First-principles data

## phosphoric acid (H3PO4) [P21/c, #14]
revPBE+D3 results
cell length a: 5.785 Å
unit-cell parameter b: 4.807 Å
c-axis length: 11.672 Å
unit cell parameter beta: 95.71 °

## Au2YBa [P4/mmm, #123]
r²SCAN results
real relative permittivity (n² − k²) at 633 nm: -1.8
imaginary part of the dielectric function at 633 nm: 6.3

## InBa2O3I [P4/nmm, #129], temperature: 600, bands: hse06, carriers: holes, doping: 19
strained cells' levels (r2SCAN, without spin-orbit coupling) results
DP constant for holes: 2.5 eV

## VTiO4 [Pca21, #29], Al on the vanadium site, 1 in 8
GGA-PBEsol results
computed occupied-unoccupied gap: 0.000 eV

## Tl5KCl6 [C2/m, #12]
r2SCAN+rVV10 results
d_NN(K–Cl): 3.09 Å
d_NN(Tl–Cl): 3.16 Å

## vanadium phosphide (10-10)/dititanium oxide (10-10)
r2SCAN+rVV10 results
work of separation: 4.09 J/m^2
shortest film–substrate distance: 2.21 Å
contact potential difference Φ(VP) − Φ(Ti2O): 1.21 eV

## CuPt2Rh [Pmmm, #47]
SevenNet-0 (machine-learned potential) results
lowest optical-branch frequency at the BZ center (negative for an imaginary mode): 65.35 1/cm

## R3m RbIO3(11-20) on P63/mmc WSe2(0001)
r2SCAN+rVV10 results
work of separation: 0.256 J/m^2
shortest film–substrate distance: 2.98 Å
interfacial dipole: 0.0939 eV

## Ba3VO5 [I4/mcm]
r2SCAN+U+rVV10 results
G: 36 GPa
E: 95 GPa

## AlTi2C [R-3m, #166]
r²SCAN results
calculated density: 4.04 g/cm3
E_hull (compound itself excluded from the hull): 80 meV/atom
atomisation energy per atom: 5.86 eV/atom
density of states at the Fermi level: 0.45 per eV per atom
measured: AlTi2C (P63/mmc): density = 4.11 g/cm³

## Sn2Mg2AsP3 [C2, #5]
r2SCAN+rVV10 results
average volume per atom: 25.4 Å3/atom

## SnCuMg3 [Pmma, #51]
r²SCAN results
44 component of the elastic stiffness tensor in Voigt notation: 5.3 GPa
55 component of the elastic stiffness tensor in Voigt notation: 24.0 GPa
66 component of the elastic stiffness tensor in Voigt notation: 12.3 GPa

## Cd2Si2AsP3 [C2], As vacancy, in the growth that favours it most
r2SCAN with HSE06 band edges results
E_form at the VBM (q = +3): 1.47 eV
E_form at the VBM (q = +2): 1.65 eV
E_form at the VBM (q = +1): 1.87 eV
E_form at the VBM (q = 0): 2.54 eV
E_form at the VBM (q = -1): 3.30 eV
E_form at the VBM (q = -2): 5.25 eV

## m-hafnia, N on the O site, site 4e at 0.43 0.17 0.66
r2SCAN with HSE06 band edges results
E_ZPL (electron capture, initial charge 0): 3.59 eV

## cubic calcium fluoride, electron transport
r2SCAN + SOC results
thermopower S with 1e+18 carriers/cm³ at 600 K: -510 μV/K
thermopower S with 1e+19 carriers/cm³ at 600 K: -314 μV/K
thermopower S with 1e+20 carriers/cm³ at 600 K: -136 μV/K

## palladium disulfide (001)/strontium cyanamide (01-12)
r2SCAN+rVV10 results
work of separation: 0.37 J/m^2
shortest film–substrate distance: 2.87 Å
interfacial dipole: 0.43 eV

## dibarium trisilicate (Ba2Si3O8) [P21/c, #14], Al on the Si site, site 4e at 0.47 0.68 0.31
r2SCAN with HSE06 band edges results
E_ZPL (electron capture, initial charge 0): 5.05 eV
relaxation energy E_rel (electron capture, initial charge 0): 1.28 eV
average vibrational quantum for electron capture by a centre of charge 0: 63 meV
lower-bound estimate of the Huang–Rhys parameter S for electron trapping in charge state 0: 20.2
classical activation energy for non-radiative electron capture by a centre of charge 0: 2.79 eV
PL band maximum ħω_max for radiative capture of a CBM electron in charge state 0: 3.77 eV

## C22H29BO4 [P1, #1]
r2SCAN+rVV10 results
zz component of the B electric-field-gradient tensor in its principal axis system: 3.09 ×10²¹ V/m²
η_Q(B): 0.48
B NQCC (absolute value): 3.03 MHz
highest zero-field quadrupole resonance frequency of the B nuclei: 1.57 MHz

## PdSnAs [F-43m]
r²SCAN results
average QTAIM charge of Pd: -0.47 e
average QTAIM charge of Sn: 0.71 e
average QTAIM charge of As: -0.25 e

## Zr2Pd9In [I4mm]
r²SCAN results
Zr 4d partial density of states at the Fermi level per eV per Zr atom: 0.57
Pd 4d partial density of states at the Fermi level per eV per Pd atom: 0.19
In 5s partial density of states at the Fermi level per eV per In atom: 0.071
In 5p partial density of states at the Fermi level per eV per In atom: 0.54

## C4H8Cl2CoO2 [C2/c, #15]
r2SCAN+rVV10 results
11 component of the elastic stiffness tensor in Voigt notation: 18.1 GPa
12 component of the elastic stiffness tensor in Voigt notation: 12.7 GPa
13 component of the elastic stiffness tensor in Voigt notation: 14.6 GPa
22 component of the elastic stiffness tensor in Voigt notation: 52.3 GPa
23 component of the elastic stiffness tensor in Voigt notation: 15.8 GPa
33 component of the elastic stiffness tensor in Voigt notation: 41.5 GPa

## AuCoZr2 [P4/mmm, #123]
r²SCAN results
R(450 nm): 40 %
R(550 nm): 45 %
R(633 nm): 49 %
R(650 nm): 50 %

## V2Sc2C3 [C2/m, #12]
r2SCAN+DMFT at 600 K with a fixed double counting results
magnetic-ion share of the DMFT DOS at the gap edge where that share is smaller (0 if gapless or if a wide band sets the gap): 0.00 %

## NpAcK2S4 [P2/m, #10]
r2SCAN+rVV10 results
magnitude of the Np spin magnetic moment with spin-orbit coupling: 3.55 μB

## pyrite-type MgSe2 [Pa-3], S on Se's site
r2SCAN with HSE06 band edges results
zero-phonon line (ZPL) for hole capture at q = -1: 2.13 eV
E_rel (h⁺ capture at q = -1): 1.01 eV
mean phonon energy E_ph for capture of a hole by the -1 charge state: 23 meV
lower bound to the Huang-Rhys S factor for hole capture at a centre in charge state -1: 44.3
classical nonradiative hole-trapping barrier (defect charge -1 before capture): 0.31 eV
emission maximum assuming radiative hole capture by a center of charge -1: 1.11 eV

## chalcopyrite lithium aluminum telluride, Si on the Al site
r2SCAN+rVV10 with HSE06 band edges results
FWHM at room temperature of the luminescence from hole capture by a centre of charge 0: 0.34 eV

## amorphous ZrO2, Pt on Zr's site, mean over sites
r²SCAN results
remark: the same calculation in HSE06 failed its lab check; a learned potential made the glass
ε(+/0) − E_v: 0.44 eV
ε(0/−) − E_v: 1.93 eV
ε(−/2−) − E_v: 1.83 eV
ε(2−/3−) − E_v: 3.53 eV
ε(3−/4−) − E_v: 3.00 eV
ε(0/2−) − E_v: 1.88 eV

## CrMnGeO6 [P42nm, #102], at 300 K
r2SCAN+U results
lattice thermal conductivity κ_L: 25 W/m·K
isotopically pure κ_ph: 25 W/m·K
lattice thermal conductivity at a crystallite size of 100 nm: 14 W/m·K
phonon thermal diffusivity D_ph: 8.0 mm²/s
C_V: 3.08 MJ/(m³ K)
C_v-weighted anharmonic phonon linewidth as % of frequency: 0.99

## LaGaGe2O7 [P21/c]
r²SCAN results
average QTAIM charge of La: 2.27 e
average QTAIM charge of Ga: 2.03 e
average QTAIM charge of Ge: 2.48 e
average QTAIM charge of O: -1.32 e

## C8H6O4 [P-1, #2], at 4 GPa
PBEsol0 results
computed direct band gap: 4.199 eV

## La7Te8 [P4332, #212]
r2SCAN+rVV10 results
G: 26 GPa
E: 67 GPa

## Cs2VTeSe2 [C2/m]
HSE06 results
computed VBM–CBM gap: 1.98 eV